DFT results

Formula & Symmetry & Theory & Result \\
\hline
orthorhombic VPd$_2$Au & Fmmm & DFT-HSE06 & cell volume V 248.4 Å³; number of formula units Z 4 \\
Y2PbSnO6 & R-3 & PET-MAD-S 1.6 (machine-learned potential) & cell volume V (hexagonal axes, Z = 3) 462.5 Å³ \\
cubic Zr$_3$TiO$_8$ & P$\bar{4}$3m & rigid-ion Morse (force field) & volume of the unit cell 133.0 Å³; number of formula units Z 1 \\
monoclinic Sr$_{12}$P$_5$N$_2$ & C2/m & r2SCAN+rVV10 & unit cell volume 1183 Å³; number of atoms in the cell 38 \\
tetragonal BaZnAl$_3$ & I$\bar{4}$m2 & PET-MAD-S 1.6 (machine-learned potential) & volume of the conventional unit cell 230.9 Å³; number of atoms in the cell 10; volume per atom 23.09 Å³ \\
tetragonal ordered Ba$_{0.5}$Sr$_{0.5}$SnN$_2$ & I$\bar{4}$ & DFT-PBEsol & cell volume 279.7 Å³; number of atoms in the cell 16; volume per atom 17.48 Å³ \\
orthorhombic TiWGe$_2$Si$_2$ & Amm2 & DFT-PBE & unit cell volume 177.8 Å³; number of formula units Z 2 \\
Li4Gd3Pb4 & Immm & DFT-r2SCAN & unit cell volume 519.6 Å³; number of atoms in the cell 22; volume per atom 23.62 Å³ \\
rhombohedral BaTiH$_4$ & R$\bar{3}$m & HISS & cell volume (hexagonal axes) 208.5 Å³; number of atoms in the cell 18 \\
HfCl4 & P2/c & r2SCAN+rVV10 & volume of the conventional unit cell 268.3 Å³; number of atoms in the cell 10; volume per atom 26.83 Å³ \\
trigonal InGa$_2$N$_3$ & P3m1 & DFT-PBE & unit cell volume 158.1 Å³; number of formula units Z 2 \\
tetragonal SrZn$_3$Te$_4$ & I$\bar{4}$2m & DFT-HSE06 & unit-cell volume (16 atoms) 542.2 Å³ \\
Al2CS & I-42d & DFT-r2SCAN & volume of the conventional unit cell (Z = 4) 243.5 Å³ \\
monoclinic KSbO$_2$ & C2/c & DFT-r2SCAN & volume of the conventional unit cell 301.4 Å³; number of atoms in the cell 16 \\
monoclinic TlVO$_2$F$_2$ & P2$_1$ & DFT-r2SCAN & unit cell volume (12 atoms) 188.9 Å³ \\
monoclinic Cs$_2$BiInBr$_6$ & P2$_1$/c & HSEsol & unit cell volume 791.4 Å³; number of formula units Z 2 \\
orthorhombic Sc$_6$Ni$_5$Pd & Cmmm & DFT-r2SCAN & volume of the conventional unit cell 383.8 Å³; number of atoms in the cell 24 \\
cubic CaMg$_3$Se$_4$ & Pm$\bar{3}$m & DFT-r2SCAN & unit cell volume 176.4 Å³; number of formula units Z 1; volume per atom 22.05 Å³ \\
tetragonal Pb$_2$TiSnO$_6$ & P4mm & DFT-r2SCAN & volume of the conventional unit cell 132.6 Å³; number of formula units Z 1 \\
rhombohedral Sr$_2$PtAl & R3m & MACE-MPA-0 (machine-learned potential) & unit-cell volume (hexagonal axes) 407.9 Å³; number of formula units Z 3 \\
monoclinic InB$_3$As$_4$ & Cm & DFT-r2SCAN & conventional cell volume 361.6 Å³; number of formula units Z 2; volume per atom 22.60 Å³ \\
ScVNO & P4/mmm & DFT-r2SCAN & unit cell volume 42.17 Å³; number of atoms in the cell 4 \\
C9H14Br5Cu2N & P-1 & r2SCAN+rVV10 & conventional cell volume 799.2 Å³; number of atoms in the cell 62 \\
monoclinic ordered Sc$_2$Se$_{1.5}$Te$_{0.75}$S$_{0.75}$ & P2/m & MACE-MPA-0+D3(BJ) (machine-learned potential) & unit cell volume (20 atoms) 480.2 Å³; volume per atom 24.01 Å³ \\
Li7Cu & C2/m & PET-OMat-S (machine-learned potential) & unit cell volume 282.4 Å³; number of formula units Z 2 \\
orthorhombic BaScLiSSe$_2$ & Cmcm & r2SCAN+D3(BJ)-ATM & unit-cell volume (24 atoms) 555.5 Å³ \\
AlTiO3 & R32 & DFT-r2SCAN & unit-cell volume (hexagonal axes) 285.0 Å³; number of formula units Z 6 \\
cubic Na$_2$Pt & Fm$\bar{3}$m & DFT-PBEsol & volume of the unit cell 304.1 Å³; number of atoms in the cell 12 \\
rhombohedral HgMgSeTe & R3m & PBE+D3 & unit-cell volume (hexagonal axes) 298.0 Å³; number of formula units Z 3 \\
Mg2Cu & Fddd & vdW-DF2 & unit cell volume 908.6 Å³; number of atoms in the cell 48 \\
YAl2 & P63/mmc & DFT-HSE06 & cell volume 243.8 Å³; number of formula units Z 4 \\
tetragonal Rb$_2$TeO$_2$F$_4$ & I4/m & DFT-PBEsol & cell volume V (18 atoms) 349.0 Å³; volume per atom 19.39 Å³ \\